First-principles data

CrV3Se4 [P2/m]
functional: r²SCAN
cell volume: 148.2 Å³
number of atoms in the cell: 8
volume per atom: 18.52 Å³

β-disilver telluride [#14]
functional: r2SCAN0
unit-cell volume: 278.3 Å³
number of formula units Z: 4
volume per atom: 23.19 Å³